Computed values

| Compound | Symmetry | Case | Theory | Result | lab value |
|---|---|---|---|---|---|
| TlPu₂F₈ | C2/m | - | r²SCAN+U | energy above hull 7 meV/atom; states at Fermi level 0.74 per eV per atom; unenhanced Sommerfeld coefficient 19.2 mJ/(mol K²); density 8.10 g/cm³; states at Fermi level with spin-orbit coupling 0.75 per eV per atom | - |
| Sr₃SSe₂ | P3̄m1 | - | PET-OMAD-S (machine-learned potential) | entropy at 298.15 K 233.34 J/(mol K) | - |
| NaSr₅Zn₆O₁₂ | P2₁ | - | r²SCAN, harmonic | ratio of the lowest phonon gap's upper edge to its lower (1 if there is no gap) by r2SCAN 1.02; zero-point energy by r2SCAN 48.8 meV per atom; vibrational entropy at 298 K by r2SCAN 607 J/(mol K) | - |
| B2 PdAl | Pm3̄m | element: Pd | r²SCAN, harmonic, at constant volume | harmonic heat capacity at 298 K by r2SCAN 46.2 J/(mol K) | - |
| CaI₂·2H₂O | C2/m | - | r²SCAN+rVV10 | vibrational entropy (50 K) 49.5 J/(mol K); vibrational entropy (100 K) 105.3 J/(mol K); vibrational entropy (200 K) 188.1 J/(mol K); vibrational entropy (298 K) 246.6 J/(mol K); vibrational entropy (600 K) 362.7 J/(mol K); vibrational entropy (1000 K) 455.4 J/(mol K) | - |
| GeTeSe | C2/m | - | r²SCAN+rVV10 | vibrational entropy (50 K) 25.8 J/(mol K); vibrational entropy (100 K) 56.7 J/(mol K); vibrational entropy (200 K) 99.9 J/(mol K); vibrational entropy (298 K) 127.8 J/(mol K); vibrational entropy (600 K) 178.8 J/(mol K); vibrational entropy (1000 K) 216.9 J/(mol K) | - |
| SrYZn₄ | P6/mmm | - | DFT-r2SCAN | energy above hull 0.0 meV/atom; cohesive energy 2.34 eV/atom; states at Fermi level 0.52 per eV per atom; unenhanced Sommerfeld coefficient 7.38 mJ/(mol K²); density 5.42 g/cm³ | - |
| K₂Li(NH₂)₃ | P4₂/m | - | DFT-r2SCAN | isochoric heat capacity (50 K) 41 J/(mol K); isochoric heat capacity (100 K) 95 J/(mol K); isochoric heat capacity (200 K) 160 J/(mol K); isochoric heat capacity (298 K) 190 J/(mol K); isochoric heat capacity (600 K) 224 J/(mol K); isochoric heat capacity (1000 K) 246 J/(mol K) | - |
| diindium triselenide (In2Se3) | R3̄c | - | r²SCAN+rVV10 | isochoric heat capacity (50 K) 51.5 J/(mol K); isochoric heat capacity (100 K) 93.0 J/(mol K); isochoric heat capacity (200 K) 115.0 J/(mol K); isochoric heat capacity (298 K) 120.0 J/(mol K); isochoric heat capacity (600 K) 123.5 J/(mol K); isochoric heat capacity (1000 K) 124.5 J/(mol K) | In2Se3 (α_H (hexagonal)): heat capacity 121.1 J/(mol K) (298.15 K, extrapolated from data up to 285 K, calorimetry) |
| ordered Ba₀.₅Sr₀.₅Sn₃ | R3̄m | - | DFT-r2SCAN | energy above hull 69 meV/atom; cohesive energy 3.34 eV/atom; states at Fermi level 0.46 per eV per atom; unenhanced Sommerfeld coefficient 4.36 mJ/(mol K²); density 6.32 g/cm³; formation energy with spin-orbit coupling -0.420 eV/atom | - |
| Sm₃BeCrS₇ | P6₃ | - | DFT-r2SCAN | vibrational entropy (50 K) 32 J/(mol K); vibrational entropy (100 K) 103 J/(mol K); vibrational entropy (200 K) 238 J/(mol K); vibrational entropy (298 K) 338 J/(mol K); vibrational entropy (600 K) 535 J/(mol K); vibrational entropy (1000 K) 684 J/(mol K) | - |
| SrRu2GeAs | I4mm | - | PBEsol+DMFT | electronic heat capacity coefficient γ 6.235 mJ/(mol K²) | - |
| Pb₂CuO₃ | Immm | - | PBEsol+DMFT | electronic heat capacity coefficient γ 2.202 mJ/(mol K²) | - |
| NaLi₂MoO₄ | P4̄2₁m | - | PBEsol+DMFT | electronic heat capacity coefficient γ 20.544 mJ/(mol K²) | - |
| Sc₁₂Co₆Rh | Im3̄ | - | DFT-r2SCAN | energy above hull 109 meV/atom; cohesive energy 4.52 eV/atom; states at Fermi level 0.72 per eV per atom; unenhanced Sommerfeld coefficient 32.1 mJ/(mol K²); density 4.73 g/cm³ | - |
| TaRuCoGa | F-43m | -1% biaxial strain in the (111) plane | PBEsol+DMFT | electronic heat capacity coefficient γ 17.332 mJ/(mol K²) | - |
| TiV₂Mo | Immm | - | DFT-r2SCAN | energy above hull 36 meV/atom; cohesive energy 4.96 eV/atom; states at Fermi level 1.11 per eV per atom; unenhanced Sommerfeld coefficient 10.44 mJ/(mol K²); density 6.90 g/cm³ | - |
| MoCoB | Pnma | - | DFT-r2SCAN | energy above hull 5 meV/atom; cohesive energy 5.90 eV/atom; states at Fermi level 0.26 per eV per atom; unenhanced Sommerfeld coefficient 1.86 mJ/(mol K²); density 9.11 g/cm³ | - |
| Mg₅Ni₆Si | Immm | - | DFT-r2SCAN | energy above hull 86 meV/atom; cohesive energy 3.64 eV/atom; states at Fermi level 0.58 per eV per atom; unenhanced Sommerfeld coefficient 16.3 mJ/(mol K²); density 5.28 g/cm³ | - |
| Sc₃NiIr₂Al₃ | P6̄2m | - | DFT-r2SCAN | energy above hull 64 meV/atom; cohesive energy 5.52 eV/atom; states at Fermi level 0.58 per eV per atom; unenhanced Sommerfeld coefficient 12.42 mJ/(mol K²); density 7.37 g/cm³; formation energy with spin-orbit coupling -0.876 eV/atom | - |
| Ni₃Cu | Pmmn | - | DFT-r2SCAN | energy above hull 67 meV/atom; cohesive energy 4.40 eV/atom; states at Fermi level 0.86 per eV per atom; unenhanced Sommerfeld coefficient 8.16 mJ/(mol K²); density 9.27 g/cm³ | - |
| K2Np2S5 | Cmce | - | DFT-r2SCAN | energy above hull 62 meV/atom; cohesive energy 4.56 eV/atom; states at Fermi level 0.03 per eV per atom; unenhanced Sommerfeld coefficient 0.72 mJ/(mol K²); density 5.27 g/cm³; formation energy with spin-orbit coupling -1.758 eV/atom | - |
| CsCuPuCl6 | C2 | - | r²SCAN+rVV10 | energy above hull 74 meV/atom; cohesive energy 3.70 eV/atom; states at Fermi level 0.72 per eV per atom; unenhanced Sommerfeld coefficient 15.21 mJ/(mol K²); density 3.70 g/cm³; formation energy with spin-orbit coupling -1.872 eV/atom | - |
| NbFeP | Pnma | (010) surface, 7.1 Å thick film | PBEsol+DMFT | electronic heat capacity coefficient γ 10.002 mJ/(mol K²) | - |